Simulation summary

Q: What does PBEsol+DMFT give for BaCuSeO6 in P312?
A: The electronic heat capacity coefficient γ is 10.737 mJ/(mol K²).